ZrTiSe$_4$ (P2/m), -3% biaxial strain in the (001) plane, other dimensions held by rVV10 => density of electronic states g(E) within roughly 0.2 eV on either side of the Fermi level 0.233 states/eV per atom, strain energy 13.57 meV atom⁻¹, mean in-plane stress (negative in compression) -3.292 GPa
Na2CdSnCl6 (R3), neutral Na vacancy (site 2 of 2), 40-atom cell, from the pure elements by N12 (remark: doubtful: it includes the strain energy of another functional's geometry) => E$_{form}$ 3.55 eV
Cu$_7$Sb (P2$_1$/m), (1 0 0) surface by r²SCAN => WF 4.62 eV
AgHg$_2$InS$_4$ (I$\bar{4}$2m) by PET-MAD-S 1.6 (machine-learned potential) => compression modulus 54 GPa
RbCr5S8 (C2/m) by r²SCAN => effective electron mass at 24° to the [101] direction 0.52 mₑ, effective mass of electrons along the crystallographic b axis 5.8 mₑ, effective electron mass at 16° to the [10$\bar{1}$] direction 31 mₑ
YCrTeO6 (P-31c) by HSE => enthalpy of formation -2.23 eV per atom
ZrSnSe4 (Pmn21) by r²SCAN+rVV10 => intraband plasma frequency 1.03 eV, RMS Fermi velocity 2.56 ×10⁵ m/s, interconnect figure of merit ρλ 128 ×10⁻¹⁶ Ω m², minimum plasma frequency 0.89 eV, Drude plasma energy (maximum over directions) 1.14 eV, ρλ product along the best axis 123 ×10⁻¹⁶ Ω m²
Rh$_2$AgSn (Fm$\bar{3}$m) by r²SCAN => intraband plasma frequency 5.10 eV, RMS Fermi velocity 6.06 ×10⁵ m/s, interconnect figure of merit ρλ 14.6 ×10⁻¹⁶ Ω m²
AcBi$_3$S$_6$ (P2$_1$/m), interstitial sulfur, in the growth that favours it most by r²SCAN+rVV10 with HSE06 band edges (remark: further charges may be stable) => E$_{form}$ (E$_F$ at midgap) 1.22 eV
SrHfTeO$_6$ (P312) by DFT-LDA (remark: doubtful) => harmonic mean of the directional hole effective masses 4.960 mₑ
Mg$_5$Ag$_4$Ga (P4/mmm) by r²SCAN => elastic stiffness C11 77.4 GPa, elastic stiffness C12 64.2 GPa, elastic stiffness C13 59.6 GPa, elastic stiffness C33 80.4 GPa, elastic stiffness C44 53.6 GPa, elastic stiffness C66 48.4 GPa
trigonal TiSe$_2$(0001)/hexagonal TaSi$_2$(0001) junction by r²SCAN+rVV10 => interfacial work of separation 1.10 J/m2, shortest film–substrate distance 2.58 Å, contact potential difference Φ(film) − Φ(substrate) 1.32 eV